r2SCAN+rVV10 predicts that Tl2Pb3HgCl8 (space group R3m) has a distance to the convex hull of 158 meV/atom, a cohesive energy Ec of 2.95 eV per atom, a mass per unit volume of 4.95 g/cm^3 and a formation energy E_f calculated with spin–orbit coupling (SOC) of -1.044 eV per atom.